Calculations on a sheet of NbTe₈V₃ in R-3m (1L) with r2SCAN+rVV10 yield a cleavage energy of 0.4 J/m2.

Calculations on a sheet of vanadium oxytrifluoride in P2₁/c (thickness of 2 layers) with r2SCAN+D3(BJ) yield a cleavage energy of 0.2 J/m2.

With r2SCAN+D3(BJ), we obtain for a sheet of As₃Se₄ in R-3m (thickness of 2 layers) (remark: doubtful) a cleavage energy of 0.3 J/m2.